Calculated properties

ThMn4Al8 (I4/mmm) by r2SCAN => bulk elastic modulus 95 GPa
Ag2CrO2 (P-3m1) by r2SCAN+U => bulk elastic modulus 140 GPa
Mg3Bi (Pm-3m) by r2SCAN => bulk elastic modulus 43 GPa
Ni5Cu7 (Cmmm) by EAM (force field) => bulk elastic modulus 132 GPa
La2AlPb (Amm2) by MACE-MPA-0 (machine-learned potential) => bulk elastic modulus 48 GPa
KNiAsO4 (R-3) by r2SCAN+U => bulk elastic modulus 69 GPa
ordered La4Sb1.5As1.5 (C2) by r2SCAN+rVV10 => bulk elastic modulus 60 GPa
ordered In0.8Al0.2N (Cmc2_1) by r2SCAN+rVV10 => bulk elastic modulus 156 GPa
V2Mn3Ge (P63/mmc) by r2SCAN => bulk elastic modulus 67 GPa
Mg2BiN (R-3m) by r2SCAN => bulk elastic modulus 76 GPa
Sr2Y2Bi2P (I4/mmm) by r2SCAN+rVV10 => bulk elastic modulus 46 GPa
CaCu4In (F-43m) by PET-OMAD-S (machine-learned potential) => bulk elastic modulus 92 GPa